DFT results

r2SCAN+U predicts that monoclinic CoFO3V (#7) has a volume of the conventional unit cell (12 atoms) of 124.6 Å³.
LAK predicts that BN (F-43m) has a unit cell volume of 47.68 Å³ and a number of atoms in the cell of 8.
PET-OMat-S (machine-learned potential) gives Rb3TaSe3Te (Cmc21) a unit cell volume of 1277 Å³ and a number of atoms in the cell of 32.
rSCAN predicts that tetragonal AsIn2P (#115) has a volume of the conventional unit cell of 107.7 Å³ and a number of formula units Z of 1.